DFT results

Formula & Symmetry & Functional & Remark & Result \\
\hline
RbCuPtCl6 & P312 & r2SCAN+rVV10 & - & convex hull distance ΔE$_{hull}$ 116 meV atom⁻¹; cohesive energy per atom 3.14 eV per atom; crystallographic density D$_x$ 3.71 g/cm³; formation enthalpy with spin-orbit coupling -1.038 eV per atom \\
(021)-oriented YGe$_3$ surface & Cmcm, #63 & r2SCAN+rVV10 & - & surface energy per unit area 1.05 J/m2 \\
ZrCr$_2$ contact on AlGaAs$_2$(110) & - & r2SCAN with HSE06 band edges & this method failed its lab check & barrier height Φ$_{Bn}$ 0.72 eV; barrier height Φ$_{Bp}$ 1.02 eV \\
CsLiTeI$_6$ & P312, #149 & r2SCAN+rVV10 & - & mean energy of the filled iodine 5p states measured from the valence band edge -1.01 eV \\